Calculated properties

CaY2Sb2 (P4/mbm) by r2SCAN+rVV10 => D(E_F) 0.25 per eV per atom